{"compound": "monoclinic Ni3Cd3Se4", "space_group": "Pm", "method": "PET-OMat-S (machine-learned potential)", "cell volume V (10 atoms) [Å³]": 218.7}